Calculated properties

| formula | space group | system | functional | calculated optical gap [eV] |
|---|---|---|---|---|
| NaCeP2Se6 | P21/c | on the r2SCAN+rVV10 structure | r²SCAN+rVV10 with independent particles and HSE06's gap, where absorption reaches 1 per μm | 2.95 |